Computed values

monoclinic Ba2Cu2S3 in C2/m was studied in r²SCAN+rVV10, where its elastic stiffness constant C11 equals 66.6 GPa, its elastic stiffness constant C12 equals 37.2 GPa, its elastic stiffness constant C13 equals 35.5 GPa, its elastic stiffness constant C22 equals 123 GPa, its elastic stiffness constant C23 equals 24.9 GPa and its elastic stiffness constant C33 equals 79.4 GPa.